Calculated properties

Task: estimate the DFT-PBEsol result for YMn2Si2 (I4/mmm).
Answer: current-weighted MFP at 300 K 6.7 nm and magnitude of the current spin polarization 0.0 %